Simulation summary

According to PET-OMat-S (machine-learned potential), Pd5AgSi (P4/mmm) has a Voigt–Reuss–Hill shear modulus of 44.02 GPa, a Hill-averaged Young's modulus of 119.6 GPa, a single-crystal elastic constant C11 of 186.8 GPa, a single-crystal elastic constant C12 of 123.0 GPa, a single-crystal elastic constant C13 of 115.8 GPa and a single-crystal elastic constant C33 of 187.6 GPa.

According to MACE-MPA-0 (machine-learned potential), TaNb<sub>3</sub>Mo<sub>3</sub>Al (R3, #146) (biaxial ε<sub>∥</sub> = -1.5%, (11-20) plane) has a strain energy E<sub>s</sub> of 5.893 meV atom⁻¹ and an average in-plane normal stress (+ tensile, − compressive) of -3.764 GPa.